Calculated properties

Crystal & Symmetry & Case & Theory & Remark & Result \\
\hline
cubic strontium nickelate & - & - & rev-vdW-DF2+SOC & doubtful & net magnetization 0.21 μB/atom \\
Ag1 In1 Sc1 Y1 & F$\bar{4}$3m & - & r2SCAN & - & imaginary part of the interband dielectric function at 0.5 eV 62; imaginary part of the interband dielectric function at 0.75 eV 36; imaginary part of the interband dielectric function at 1 eV 20; imaginary part of the interband dielectric function at 1.25 eV 18; imaginary part of the interband dielectric function at 1.5 eV 23; imaginary part of the interband dielectric function at 2 eV 13 \\
C6H15NO8 & P21 & (100) surface, ending in H (out of HO) over H, O (out of HO) and H & r2SCAN+rVV10 & - & displacement of surface hydrogen atoms away from the middle of the slab -0.49 Å \\
La2PtCu4Ge3 & P-4m2 & - & r2SCAN & - & maximum ρλ over the transport axes 25.1 ×10⁻¹⁶ Ω m² \\
Ba1 H8 La2 & Immm & - & r2SCAN & - & electron effective mass m$_{e}$* along the a direction 0.80 m0; electron effective mass along the b axis 1.8 m0; electron effective mass m$_{e}$* along the c direction 2.5 m0 \\
Au1 Ba1 Pt2 & P6$_{3}$/mmc & - & r2SCAN & - & mass per unit volume 11.82 g cm⁻³; cohesive energy 4.82 eV per atom; DOS at the Fermi level 0.526 per eV per atom \\
Ni5 Rh1 Ti2 & Pbam & - & r2SCAN & - & saturation magnetic polarisation J$_{s}$ 0.068 T; DOS spin polarization at E$_{F}$ -70 % \\
YPtAg & Cmcm & - & HSE06 & - & E$_{f}$ -0.92 eV per atom \\